Computed values

HfAl3B8 (P6/mmm) by PET-OMAD-S (machine-learned potential) -> elastic Debye temperature 742.5 K
magnesium germanium nitride (P3m1), ε_biax = +3% in the (0001) plane by PBEsol -> elastic Debye temperature 570.3 K
RuCoGa2 (P4/mmm) by PBEsol -> elastic Debye temperature 449.4 K
4H-germanium (P63/mmc), initialized in the P63/mmc phase by PET-OMAD-S (machine-learned potential) -> elastic Debye temperature 322.5 K [experiment: Ge (Fd-3m): Debye temperature 374 K]
LiAgGe (P63/mmc) by PBEsol -> elastic Debye temperature 244.2 K
HfTaC2 (P4/mmm) by r²SCAN -> elastic Debye temperature 584.0 K
Al3N2P (Imm2) by PET-OMAD-S (machine-learned potential) -> elastic Debye temperature 744.3 K
WNbCSi (P3m1) by PBEsol -> elastic Debye temperature 441.2 K